First-principles data

- Eu2Cu2SiGe [P-6m2]: HSE06 (remark: doubtful: it relaxed to a cell whose proportions differ from the given one's by over 8%) lowest q = 0 optical phonon frequency ν_opt (minus sign if imaginary) 68.29 1/cm
- Ti3Mo3Ge2Si [P-62m]: HSE06 lowest q = 0 optical phonon frequency ν_opt (minus sign if imaginary) 120.4 1/cm
- AlGaO2Cl2 [Pmm2]: vdW-DF3-opt1 lowest q = 0 optical phonon frequency ν_opt (minus sign if imaginary) 109.5 1/cm
- Cs2BiOF5 [I4mm]: PBEsol lowest q = 0 optical phonon frequency ν_opt (minus sign if imaginary) 20.17 1/cm
- SrHg2O3 [Immm]: MACE-MPA-0 (machine-learned potential) lowest q = 0 optical phonon frequency ν_opt (minus sign if imaginary) -127.7 1/cm
- La2OSeF2 [R-3m]: HSE06 lowest q = 0 optical phonon frequency ν_opt (minus sign if imaginary) 54.75 1/cm
- hexagonal-diamond Ge [P63/mmc], +2% uniaxial strain along [1-100], other dimensions held: PBEsol lowest q = 0 optical phonon frequency ν_opt (minus sign if imaginary) 50.43 1/cm
- Nb2Ru [P-3m1]: HSE06 lowest q = 0 optical phonon frequency ν_opt (minus sign if imaginary) 183.7 1/cm